DFT results

compound	space group	case	theory	remark	result
Cs2MnBr5	P4/mmm	-	r2SCAN+U+rVV10	-	net spin moment 0.00 μB/atom
orthorhombic MgSiO3 perovskite	-	-	derived from DFT (r2SCAN)	-	r2SCAN mean-field band gap underlying one-shot GW 6.88 eV
lanthanum chromium selenide LaCrSe3	Pnma, #62	-	r2SCAN meta-GGA	-	La-site V_zz -2.16 ×10²¹ V/m²; EFG asymmetry (La) 0.48; magnitude of the La quadrupole coupling constant 10.8 MHz; frequency of the uppermost La NQR line 2.25 MHz; Cr-site V_zz -1.72 ×10²¹ V/m²; EFG asymmetry (Cr) 0.62
sodium zinc gallium fluoride Na2ZnGaF8	Cmmm, #65	-	r2SCAN meta-GGA	-	ΔH_f -2.61 eV/atom
Sc-Zr-Ir-Ag compound ScZrIrAg	F-43m, #216	-	r2SCAN meta-GGA	-	electronic density of states at the Fermi level N(E_F) 0.78 per eV per atom
MnInGaAlO6	P1, #1	-	HSE06 hybrid DFT	-	computed minimum direct energy gap 3.05 eV
Mg-Hf-Mo compound MgHf2Mo	P4/mmm, #123	-	r2SCAN meta-GGA	-	mean Bader atomic volume of magnesium 8.8 Å³; mean Bader atomic volume of hafnium 22.8 Å³; mean Bader atomic volume of molybdenum 25.9 Å³
ordered Sn0.5Ge0.5Sb	R-3m, #166	-	r2SCAN+rVV10	-	lightness in the CIE L*a*b* color space 95; a* value 0.00; CIELAB b* (+ yellow, − blue) 0.00; chroma C* 0.00
NH4La(C2O4)(SO4)·H2O	P21/c, #14	-	r2SCAN+rVV10	-	energy above the hull (EAH) 24 meV atom⁻¹; cohesion energy 4.87 eV/atom; crystallographic density D_x 2.93 g/cm³
ZnTiV(PO4)3	Cc	-	r2SCAN+U	-	elastic stiffness constant C11 206 GPa; elastic stiffness constant C12 95.4 GPa; elastic stiffness constant C13 109 GPa; elastic stiffness constant C22 250 GPa; elastic stiffness constant C23 119 GPa; elastic stiffness constant C33 226 GPa
Y-Ni-Pd-Al compound Y2NiPdAl4	Amm2, #38	-	r2SCAN meta-GGA	-	bare intraband plasma frequency ħω_p 3.80 eV; minimum unscreened plasma energy over polarizations 2.72 eV; lowest bulk plasmon energy 14.76 eV; localized surface plasmon resonance quality factor −ε_1/ε_2 at 633 nm 0.16; solar absorptance of an opaque sample 44 %; visible transmittance T_vis at a film thickness of 10 nm 25 %
niobium oxide Nb2O3	C2/c, #15	-	r2SCAN meta-GGA	-	a-axis length 9.343 angstrom; lattice parameter b 5.236 angstrom; lattice parameter c 5.179 angstrom; crystallographic density D_x 6.874 g/cm³; mean nearest-neighbor separation 2.073 angstrom; cell angle beta (conventional cell) 116.9 deg
CuU2Si2O10(OH)2·6H2O	P-1, #2	-	r2SCAN+U	-	magnetization 0.030 T
CuNb2Br2F12	P-1, #2	-	rev-vdW-DF2	-	crystallographic density D_x 3.68 g/cm³; energy relative to competing phases 4 meV atom⁻¹
ZnSnF6	R-3	O on F's site	r2SCAN with HSE06 band edges	-	N_unpaired (q = +1) 2; N_unpaired (q = 0) 1; N_unpaired (q = -1) 0.00
Ag-Zn-Ga compound Ag5Zn5Ga2	C2/m, #12	-	r2SCAN meta-GGA	-	interband contribution to ε_2 at 3 eV 8.2; interband contribution to ε_2 at 5 eV 3.1
Hf0.233Ti0.767S3	P21/m, #11	randomly substituted solid solution	r2SCAN+rVV10	-	average nearest-neighbor distance d(Hf–S) 2.60 angstrom; average nearest-neighbor distance d(Ti–S) 2.53 angstrom
matlockite-type SmOCl	-	-	r2SCAN meta-GGA	-	electron band mass 0.52 mₑ
rubidium iron protactinium oxide RbFePaO4	Imma, #74	-	r2SCAN+U	-	mean atoms-in-molecules (AIM) charge on Rb 0.83 e; mean atoms-in-molecules (AIM) charge on Fe 1.42 e; mean atoms-in-molecules (AIM) charge on Pa 2.87 e; mean atoms-in-molecules (AIM) charge on O -1.28 e
HfSn3S4Se4	P3m1, #156	-	HSE06+D3(BJ)	-	computed bandgap energy 1.15 eV
MgZnS2	Pmc21	-	r2SCAN meta-GGA	signs depend on the cell's orientation	d33 coefficient for second-harmonic generation 3.56 pm/V; d32 coefficient for second-harmonic generation -1.89 pm/V; d31 coefficient for second-harmonic generation -1.64 pm/V
Cs2MnV2O6Br2(010)	Cmm2, #35	terminated by MnBr2 over O and, on the other side, terminated by O over Cs	r2SCAN+U	-	mean surface energy γ 0.33 J/m^2; energy of filled surface states above the top of the valence band 0.15 eV; mean tensile surface stress τ (in-plane average) 0.2 N/m
Ga2CS	I-42d	-3.6% biaxial strain in the (100) plane	DFT (PBEsol)	-	lowest q = 0 optical phonon frequency ν_opt (minus sign if imaginary) 110.3 cm-1; direction-averaged optical dielectric constant 7.941; zero-frequency electronic refractive index (directional average) 2.818
orthorhombic InVO4(001) grown on SnSe(100) (Pnma)	-	-	r2SCAN+rVV10 with HSE06 band edges	-	VBM of InVO4 relative to SnSe -2.80 eV; CBM of InVO4 relative to SnSe 0.87 eV